Computed values

With MACE-MPA-0 (machine-learned potential), we obtain for beta-NiMn a unit cell volume (2 atoms) of 25.26 Å³ and a volume per atom of 12.63 Å³. Calculations on orthorhombic TaW3Mo4 (Pmmm, orthorhombic) with PBEsol yield a conventional cell volume of 125.7 Å³ and a number of atoms in the cell of 8. Calculations on C13H14O5 (P21) with r2SCAN+rVV10 yield a cell volume of 541.4 Å³ and a number of atoms in the cell of 64. With r2SCAN, we obtain for orthorhombic YbRhO3 (Cmcm, orthorhombic) a conventional cell volume (20 atoms) of 218.4 Å³. Calculations on monoclinic Pb6Sc7Hf8N12 (C2/m, monoclinic) with r2SCAN yield a unit cell volume of 1038 Å³ and a number of formula units Z of 2. With r2SCAN, we obtain for tetragonal Mn5FeIr3Pt (I4_1md, tetragonal) a unit-cell volume (40 atoms) of 546.8 Å³. With r2SCAN, we obtain for monoclinic Zn2Ga3AlIn2 (C2/m, monoclinic) a conventional cell volume of 300.1 Å³, a number of formula units Z of 2 and a volume per atom of 18.76 Å³. Calculations on tetragonal Al32Ge16Te15Se (P-4, tetragonal) with HSEsol yield a cell volume of 1667 Å³, a number of atoms in the cell of 64 and a volume per atom of 26.04 Å³. With r2SCAN, we obtain for CsHgIn6 (R-3m) a volume of the unit cell (hexagonal axes) of 1595 Å³, a number of formula units Z of 6 and a volume per atom of 33.22 Å³. With r2SCAN, we obtain for rhombohedral Ca2PtGaO6 (R-3, rhombohedral) a cell volume (hexagonal axes, 30 atoms) of 338.3 Å³. With r2SCAN, we obtain for tetragonal LiCdAs (P4/nmm, tetragonal) a conventional cell volume (6 atoms) of 125.7 Å³. Calculations on monoclinic MgB2C6 (P2_1/c, monoclinic) with r2SCAN yield a volume of the unit cell (18 atoms) of 174.6 Å³ and a volume per atom of 9.700 Å³. Calculations on scheelite rubidium pertechnetate with HSE06 yield a unit-cell volume (Z = 4) of 469.7 Å³. With optB88-vdW, we obtain for Sc2SeTe2 (R-3m) a unit cell volume (hexagonal axes) of 421.0 Å³, a number of formula units Z of 3 and a volume per atom of 28.07 Å³. Calculations on monoclinic LaIrCo2 (C2/m, monoclinic) with r2SCAN yield a volume of the conventional unit cell of 153.1 Å³, a number of atoms in the cell of 8 and a volume per atom of 19.14 Å³. With r2SCAN+rVV10, we obtain for triclinic mercury(I) perrhenate (P-1, triclinic) a volume of the unit cell (12 atoms) of 198.6 Å³.